DFT results

Formula	Case	Method	Remark	E_CBM - E(+2/+3) [eV]	E(+1/+2) - E_VBM [eV]	E_CBM - E(+1/+2) [eV]	E(0/+1) - E_VBM [eV]	Donor ionization energy (0/+1) [eV]
β-AlF3	S incorporated on the F sublattice, site 16h at 0.18 0.11 0.53	r²SCAN with HSE06 band edges	further charges may be stable	9.16	2.67	7.59	3.29	6.97